We ran r2SCAN+rVV10 on Cs3HSe (Pmmn) and found that its splitting of the top two valence bands is 0.00 eV.
When O24P6Sn5 (No. 148) is calculated with r2SCAN meta-GGA, the splitting of the top two valence bands is 0.38 eV.
We ran r2SCAN+rVV10 on double perovskite Cl6Cs2KSc and found that its splitting of the top two valence bands is 0.00 eV.
We ran r2SCAN meta-GGA on CuGa3As2Se2 (P-4m2) and found that its splitting of the top two valence bands is 0.00 eV.
When Bi2BrDyO4 (No. 123) is calculated with r2SCAN meta-GGA, the splitting of the top two valence bands is 0.70 eV.
We ran r2SCAN meta-GGA on ZnSO4 (zinc sulfate) (No. 82) and found that its splitting of the top two valence bands is 0.04 eV.
When C18H20O8P2Pb (No. 5) is calculated with r2SCAN+rVV10, the splitting of the top two valence bands is 0.00 eV.
When CaZnF4 (I41/a) is calculated with r2SCAN meta-GGA, the splitting of the top two valence bands is 0.00 eV.
We ran r2SCAN+rVV10 on BiCaLi (No. 62) and found that its splitting of the top two valence bands is 0.15 eV.
When CeCl5Fr (No. 71) is calculated with r2SCAN+U, the splitting of the top two valence bands is 0.14 eV.
When Na2O9Si2Ti2 (No. 60) is calculated with r2SCAN meta-GGA, the splitting of the top two valence bands is 0.00 eV.
We ran r2SCAN+rVV10 on Ac4S5Se (No. 71) and found that its splitting of the top two valence bands is 0.03 eV.
When CdMg3Te4 (No. 215) is calculated with r2SCAN+rVV10, the splitting of the top two valence bands is 0.00 eV.
We ran r2SCAN+rVV10 on C18H14F4I2N4 (No. 12) and found that its splitting of the top two valence bands is 0.06 eV.
When C15H16N2O5 (No. 4) is calculated with r2SCAN+rVV10, the splitting of the top two valence bands is 0.13 eV.
We ran r2SCAN+rVV10 on As4S15Sr9 (No. 160) and found that its splitting of the top two valence bands is 0.00 eV.